{"compound": "Np2NSb", "space_group": "R-3m", "method": "DFT (PBEsol)", "v_L (polycrystal) [km/s]": 2.985, "transverse acoustic velocity v_T in polycrystalline form [km/s]": 1.187, "θ_D from elastic constants [K]": 149.6}
{"compound": "Fm-3m Au(110) on P4/nmm AcOBr(001), fit 2", "method": "r²SCAN+rVV10", "remark": "this method failed a lab check: work of separation", "W_sep [J m-2]": 0.483}
{"compound": "NaAlTe₃", "space_group": "P2₁/c", "method": "r²SCAN+rVV10", "G-modulus [GPa]": 7, "E-modulus [GPa]": 18}
{"compound": "wolframite-type scandium tantalate", "method": "evGW0@r²SCAN", "calculated minimum direct band gap [eV]": 6.423}
{"compound": "TlSe-type thallium indium ditelluride", "method": "HSE06 with spin-orbit coupling where it matters, at 300 K", "HSE06 hole DOS mass [m₀]": 0.60}
{"compound": "RbTlHg₂Cl₆", "space_group": "C2/c", "method": "r²SCAN+rVV10", "electric field gradient V_zz at Rb [×10²¹ V/m²]": -2.21, "asymmetry parameter of the electric field gradient at Rb": 0.32, "size of the Rb NMR quadrupolar coupling C_Q [MHz]": 7.14, "highest NQR transition frequency for Rb [MHz]": 3.63, "electric field gradient V_zz at Tl [×10²¹ V/m²]": -8.65, "asymmetry parameter of the electric field gradient at Tl": 0.18}
{"compound": "NbSiO₄", "space_group": "I4₁/amd", "method": "DFT (r2SCAN)", "specific heat c_v at 298 K [J/g·K]": 0.532}
{"compound": "Ni₃Fe", "space_group": "I4/mmm", "method": "optB86b-vdW", "average Fermi velocity [10⁵ m/s]": 2.360, "degree of spin polarisation around E_F [%]": -67.13, "largest on-site spin moment [μB]": 2.751, "experiment": "Fe0.25Ni0.75 (Pm-3m): ordered moment = 3.1 μB (single crystal, for Fe, 300 K, atomically ordered, neutron scattering)"}
{"compound": "Y₂PtGe", "space_group": "P2₁/m", "system": "(20-1) surface", "method": "DFT (PBEsol)", "surface energy γ [J m-2]": 1.27}
{"compound": "CmSb₃O₉", "space_group": "Cmcm", "method": "DFT (r2SCAN)", "conduction-band effective mass [m₀]": 0.34}
{"compound": "C", "space_group": "Fd-3m", "system": "interstitial Zn", "method": "DD-RSH-CAM", "(2+/+) CTL above the VBM [eV]": 1.87, "(2+/+) CTL below the CBM [eV]": 3.71}
{"compound": "NaCoPO4", "space_group": "P21/c", "method": "r²SCAN+U", "average cobalt spin moment with its induced spin polarisation included [μB]": 3}
{"compound": "LaGaOS₂", "space_group": "Pca2₁", "method": "DFT (r2SCAN)", "second-order elastic constant C44 [GPa]": 36.2, "second-order elastic constant C55 [GPa]": 37.1, "second-order elastic constant C66 [GPa]": 35.3}
{"compound": "La2O2(O2)", "space_group": "C2/m", "system": "C on O's site, site 4i at 0.43 0 0.57, in equilibrium with the phases into which the crystal would decompose", "method": "r²SCAN with HSE06 band edges", "defect formation enthalpy with the Fermi energy at midgap [eV]": 8.63}
{"compound": "platinum silicide", "space_group": "R-3m", "method": "DFT (r2SCAN)", "Fermi-level DOS projected onto Pt 5d orbitals (per eV per Pt atom)": 0.16, "Fermi-level DOS projected onto Si 3p orbitals (per eV per Si atom)": 0.26}
{"compound": "ferroelectric orthorhombic zirconium dioxide", "system": "interstitial Co", "method": "hybrid DFT (HSE06)", "(4+/3+) CTL above the VBM [eV]": 0.05, "(4+/3+) CTL below the CBM [eV]": 5.46, "(3+/2+) CTL above the VBM [eV]": 1.82, "(3+/2+) CTL below the CBM [eV]": 3.69, "(2+/+) CTL above the VBM [eV]": 2.65, "(2+/+) CTL below the CBM [eV]": 2.86}
{"compound": "Mo₇Co", "space_group": "Im-3m", "method": "hybrid DFT (HSE06)", "ΔH_f [eV atom⁻¹]": 0.06}
{"compound": "YZn₃ on an O-terminated diamond (001) substrate", "method": "DFT (r2SCAN)", "interfacial energy γ [J m-2]": -3.09}
{"compound": "Sc₂CuRh₃Si₄", "space_group": "C222", "method": "LAK", "remark": "doubtful: it includes the strain energy of another functional's geometry", "ΔH_f [eV atom⁻¹]": -0.85}
{"compound": "Ti₃Ni₂In₃", "space_group": "P-62m", "method": "DFT (r2SCAN)", "ΔH_f [eV atom⁻¹]": -0.33}
{"compound": "MnGa2Sn6", "space_group": "P-62m", "method": "LAK", "remark": "not the ground state; doubtful", "degree of spin polarisation around E_F [%]": -25.07}
{"compound": "Ir (001)/ScPO₄ (100) stack", "method": "r²SCAN+rVV10", "separation between the metal and substrate slabs [angstrom]": 1.96}
{"compound": "SrHgF₅", "space_group": "C2/c", "method": "r²SCAN shifted to the HSE06 gap", "RI at 589 nm (along c)": 0.76, "RI (589 nm, ⊥ bc plane)": 1.18, "refractive index along the b axis at 589 nm": 1.91}
{"compound": "AcSb2S", "space_group": "Cmcm", "method": "r²SCAN+D4", "density ρ [g/cc]": 7.06, "formation energy ΔE_cp relative to the most competing phases [meV per atom]": 177, "electronic density of states at the Fermi level N(E_F) [per eV per atom]": 0.29}
{"compound": "TiVO₄", "space_group": "C2/m", "method": "hybrid DFT (HSE06)", "magnitude of the largest V magnetic moment within atomic spheres [μB]": 0.72}
{"compound": "NbVW₂", "space_group": "F-43m", "system": "Fe at the W position (next to 4 V and 4 W), 12.5% Fe", "method": "DFT (r2SCAN)", "lattice parameter a [angstrom]": 6.263, "average bond length at the dopant site (8 nearest neighbors) [angstrom]": 2.687, "relative change in mean atomic volume [%]": -2.141}
{"compound": "pyrite-type silicon diphosphide", "space_group": "Pa-3", "method": "HSE06 + SOC", "electrical conductivity per relaxation time σ/τ of the undoped material at 300 K [×10¹⁸ per Ω m s]": 98, "electrical conductivity per relaxation time σ/τ of the undoped material at 600 K [×10¹⁸ per Ω m s]": 100, "electrical conductivity per relaxation time σ/τ of the undoped material at 900 K [×10¹⁸ per Ω m s]": 110}
{"compound": "La3HgO2", "space_group": "C2/m", "system": "(201) surface", "method": "DFT (r2SCAN)", "surface energy γ [J m-2]": 0.73}
{"compound": "yttrium oxide hydroxide nitrate", "space_group": "P2₁", "method": "DFT (r2SCAN)", "electric field gradient V_zz at N [×10²¹ V/m²]": -0.34, "asymmetry parameter of the electric field gradient at N": 0.91, "size of the N NMR quadrupolar coupling C_Q [MHz]": 0.167, "highest NQR transition frequency for N [MHz]": 0.163}
{"compound": "AgScW₂O₈", "space_group": "C2/c", "method": "DFT (r2SCAN)", "second-order elastic constant C46 [GPa]": -19.2}
{"compound": "Mn2P", "space_group": "P4/nmm", "method": "DFT (r2SCAN)", "maximum sphere-projected spin moment [μB]": 3.45, "experiment": "Mn2P (hexagonal, P-62m): ordered moment = 0.02 μB (for Mn, 4.2 K, Mn I site)"}
{"compound": "LaAgIn", "space_group": "P-6m2", "method": "DFT (r2SCAN)", "spin polarization at the Fermi level [%]": 30}